First-principles data

compound & symmetry & method & remark & result \\
\hline
Ba$_{4}$CaF$_{10}$ & I4/m & r²SCAN & - & stiffness coefficient c$_{11}$ 102 GPa; stiffness coefficient c$_{12}$ 45.0 GPa; stiffness coefficient c$_{13}$ 46.6 GPa; stiffness coefficient c$_{33}$ 104 GPa; stiffness coefficient c$_{44}$ 24.7 GPa; stiffness coefficient c$_{66}$ 26.2 GPa \\
V$_{2}$Fe$_{2}$Co$_{2}$GaAl & P$\bar{4}$m2 & r²SCAN & - & stiffness coefficient c$_{11}$ 345 GPa; stiffness coefficient c$_{12}$ 71.3 GPa; stiffness coefficient c$_{13}$ 128 GPa; stiffness coefficient c$_{33}$ 291 GPa; stiffness coefficient c$_{44}$ 142 GPa; stiffness coefficient c$_{66}$ 100 GPa \\
LaNiAl & C2/m & r²SCAN & - & stiffness coefficient c$_{11}$ 104 GPa; stiffness coefficient c$_{12}$ 51.9 GPa; stiffness coefficient c$_{13}$ 31.9 GPa; stiffness coefficient c$_{22}$ 141 GPa; stiffness coefficient c$_{23}$ 45.6 GPa; stiffness coefficient c$_{33}$ 121 GPa \\
CrPSe$_{4}$ & P$\bar{1}$ & r2SCAN+rVV10 & - & stiffness coefficient c$_{24}$ -4.6 GPa; stiffness coefficient c$_{25}$ 0.2 GPa; stiffness coefficient c$_{26}$ -1.5 GPa; stiffness coefficient c$_{34}$ -3.1 GPa; stiffness coefficient c$_{35}$ -2.1 GPa; stiffness coefficient c$_{36}$ 0.4 GPa \\
RbY(TeO$_{3}$)$_{2}$ & Pnma & r²SCAN & - & stiffness coefficient c$_{44}$ 28.3 GPa; stiffness coefficient c$_{55}$ 22.7 GPa; stiffness coefficient c$_{66}$ 28.6 GPa \\
Pd(SeO$_{3}$)$_{2}$ & P2$_{1}$/c & r²SCAN & - & stiffness coefficient c$_{44}$ 55.6 GPa; stiffness coefficient c$_{55}$ 30.3 GPa; stiffness coefficient c$_{66}$ 21.5 GPa; stiffness coefficient c$_{15}$ 5.3 GPa; stiffness coefficient c$_{25}$ 2.7 GPa; stiffness coefficient c$_{35}$ 3.2 GPa \\
BaLaAgS$_{3}$ & Cmcm & r2SCAN+rVV10 & - & stiffness coefficient c$_{44}$ 6.6 GPa; stiffness coefficient c$_{55}$ 29.6 GPa; stiffness coefficient c$_{66}$ 37.8 GPa \\
arsenic triacetate (C$_{6}$H$_{9}$AsO$_{6}$) & R3c & r2SCAN+rVV10 & - & stiffness coefficient c$_{11}$ 18.7 GPa; stiffness coefficient c$_{12}$ 11.0 GPa; stiffness coefficient c$_{13}$ 8.5 GPa; stiffness coefficient c$_{33}$ 16.0 GPa; stiffness coefficient c$_{44}$ 4.8 GPa; stiffness coefficient c$_{14}$ -0.2 GPa \\
Sr$_{2}$FeGaO$_{5}$ & Cmc2$_{1}$ & r2SCAN+U and HSE06 & - & stiffness coefficient c$_{11}$ 234 GPa; stiffness coefficient c$_{12}$ 75.0 GPa; stiffness coefficient c$_{13}$ 55.1 GPa; stiffness coefficient c$_{22}$ 128 GPa; stiffness coefficient c$_{23}$ 88.8 GPa; stiffness coefficient c$_{33}$ 135 GPa \\
C$_{18}$H$_{22}$N$_{4}$O$_{4}$ & P$\bar{1}$ & r2SCAN+rVV10 & - & stiffness coefficient c$_{44}$ 15.4 GPa; stiffness coefficient c$_{55}$ 13.3 GPa; stiffness coefficient c$_{66}$ 31.8 GPa; stiffness coefficient c$_{14}$ 11.8 GPa; stiffness coefficient c$_{15}$ -5.2 GPa; stiffness coefficient c$_{16}$ -18.2 GPa \\
Ir3PdSi4 & Pm & r²SCAN & - & stiffness coefficient c$_{46}$ -4.9 GPa \\
LaRe$_{2}$Si$_{2}$ & Imma & r²SCAN & - & stiffness coefficient c$_{44}$ 113 GPa; stiffness coefficient c$_{55}$ 96.2 GPa; stiffness coefficient c$_{66}$ 124 GPa \\
BiB$_{2}$O$_{4}$F & P3$_{2}$ & r²SCAN & - & stiffness coefficient c$_{11}$ 169 GPa; stiffness coefficient c$_{12}$ 32.8 GPa; stiffness coefficient c$_{13}$ 65.6 GPa; stiffness coefficient c$_{33}$ 218 GPa; stiffness coefficient c$_{44}$ 56.1 GPa; stiffness coefficient c$_{14}$ -4.4 GPa \\
calcium indium sulfide (CaIn$_{2}$S$_{4}$) & Cccm & r²SCAN & - & stiffness coefficient c$_{11}$ 133 GPa; stiffness coefficient c$_{12}$ 17.4 GPa; stiffness coefficient c$_{13}$ 20.8 GPa; stiffness coefficient c$_{22}$ 58.1 GPa; stiffness coefficient c$_{23}$ 21.8 GPa; stiffness coefficient c$_{33}$ 69.1 GPa \\
YMg$_{11}$Au & C2/m & r²SCAN & - & stiffness coefficient c$_{11}$ 94.2 GPa; stiffness coefficient c$_{12}$ 22.1 GPa; stiffness coefficient c$_{13}$ 24.1 GPa; stiffness coefficient c$_{22}$ 86.1 GPa; stiffness coefficient c$_{23}$ 34.2 GPa; stiffness coefficient c$_{33}$ 85.3 GPa \\
monoclinic Na$_{3}$Sc$_{2}$(PO$_{4}$)$_{3}$ & Cc & r²SCAN & - & stiffness coefficient c$_{11}$ 158 GPa; stiffness coefficient c$_{12}$ 59.5 GPa; stiffness coefficient c$_{13}$ 64.3 GPa; stiffness coefficient c$_{22}$ 179 GPa; stiffness coefficient c$_{23}$ 62.0 GPa; stiffness coefficient c$_{33}$ 105 GPa \\
Cr(PO$_{4}$)F & P$\bar{1}$ & r2SCAN+U & - & stiffness coefficient c$_{44}$ 64.0 GPa; stiffness coefficient c$_{55}$ 51.9 GPa; stiffness coefficient c$_{66}$ 12.3 GPa; stiffness coefficient c$_{14}$ 3.4 GPa; stiffness coefficient c$_{15}$ -9.2 GPa; stiffness coefficient c$_{16}$ 4.6 GPa \\
ScFeGe & I4/mmm & r²SCAN & - & stiffness coefficient c$_{11}$ 162 GPa; stiffness coefficient c$_{12}$ 101 GPa; stiffness coefficient c$_{13}$ 59.3 GPa; stiffness coefficient c$_{33}$ 184 GPa; stiffness coefficient c$_{44}$ 65.1 GPa; stiffness coefficient c$_{66}$ 119 GPa \\
Rb$_{2}$SiP$_{4}$O$_{13}$ & P$\bar{1}$ & r²SCAN & - & stiffness coefficient c$_{24}$ 1.7 GPa; stiffness coefficient c$_{25}$ 0.8 GPa; stiffness coefficient c$_{26}$ -11.0 GPa; stiffness coefficient c$_{34}$ 6.2 GPa; stiffness coefficient c$_{35}$ -1.0 GPa; stiffness coefficient c$_{36}$ -0.2 GPa \\
orpiment (arsenic trisulfide) & - & r2SCAN+rVV10 & - & stiffness coefficient c$_{11}$ 25.8 GPa; stiffness coefficient c$_{12}$ 3.3 GPa; stiffness coefficient c$_{13}$ 23.0 GPa; stiffness coefficient c$_{22}$ 28.6 GPa; stiffness coefficient c$_{23}$ 12.0 GPa; stiffness coefficient c$_{33}$ 107 GPa \\
P & Pmna & r2SCAN+rVV10 & elastically unstable & stiffness coefficient c$_{44}$ -8.2 GPa; stiffness coefficient c$_{55}$ 53.7 GPa; stiffness coefficient c$_{66}$ -7.2 GPa \\
FeRh5Pd2 & I4/mmm & r²SCAN & - & stiffness coefficient c$_{11}$ 327 GPa; stiffness coefficient c$_{12}$ 196 GPa; stiffness coefficient c$_{13}$ 185 GPa; stiffness coefficient c$_{33}$ 312 GPa; stiffness coefficient c$_{44}$ 137 GPa; stiffness coefficient c$_{66}$ 148 GPa \\
Ti2Nb4C3S3 & C2/c & r²SCAN & - & stiffness coefficient c$_{46}$ 0.3 GPa \\
BaCu$_{3}$Sb$_{2}$ & C2/m & r²SCAN & elastically unstable & stiffness coefficient c$_{11}$ 86.6 GPa; stiffness coefficient c$_{12}$ 42.8 GPa; stiffness coefficient c$_{13}$ 22.1 GPa; stiffness coefficient c$_{22}$ 105 GPa; stiffness coefficient c$_{23}$ 47.1 GPa; stiffness coefficient c$_{33}$ 55.3 GPa \\
Fe$_{7}$(AsO$_{4}$)$_{6}$ & P$\bar{1}$ & r2SCAN+U & - & stiffness coefficient c$_{24}$ 7.2 GPa; stiffness coefficient c$_{25}$ -7.1 GPa; stiffness coefficient c$_{26}$ -1.1 GPa; stiffness coefficient c$_{34}$ 2.9 GPa; stiffness coefficient c$_{35}$ -5.8 GPa; stiffness coefficient c$_{36}$ -2.6 GPa \\
Bi14Mo5O36 & C2 & r²SCAN & - & stiffness coefficient c$_{46}$ 2.5 GPa \\
C$_{11}$H$_{13}$FN$_{2}$O$_{5}$ & P$\bar{1}$ & r2SCAN+rVV10 & - & stiffness coefficient c$_{11}$ 25.6 GPa; stiffness coefficient c$_{12}$ 11.2 GPa; stiffness coefficient c$_{13}$ 18.4 GPa; stiffness coefficient c$_{22}$ 18.9 GPa; stiffness coefficient c$_{23}$ 8.6 GPa; stiffness coefficient c$_{33}$ 88.0 GPa \\
CaBi$_{2}$S$_{4}$ & Cmcm & r2SCAN+rVV10 & - & stiffness coefficient c$_{44}$ 22.2 GPa; stiffness coefficient c$_{55}$ 14.9 GPa; stiffness coefficient c$_{66}$ 45.0 GPa \\
cesium hexachloroantimonate (CsSbCl$_{6}$) & C2/c & r2SCAN+rVV10 & - & stiffness coefficient c$_{46}$ 0.6 GPa \\
InAlS$_{2}$ & C2/c & r2SCAN+rVV10 & - & stiffness coefficient c$_{11}$ 62.8 GPa; stiffness coefficient c$_{12}$ 13.9 GPa; stiffness coefficient c$_{13}$ 31.3 GPa; stiffness coefficient c$_{22}$ 38.2 GPa; stiffness coefficient c$_{23}$ 13.1 GPa; stiffness coefficient c$_{33}$ 60.1 GPa \\
barium iron niobate (Ba$_{2}$FeNbO$_{6}$) & Fm$\bar{3}$m & r2SCAN+U & - & stiffness coefficient c$_{11}$ 264 GPa; stiffness coefficient c$_{12}$ 115 GPa; stiffness coefficient c$_{44}$ 109 GPa \\
Ag$_{2}$In$_{2}$SnS$_{6}$ & C2/m & r²SCAN & - & stiffness coefficient c$_{46}$ -2.7 GPa \\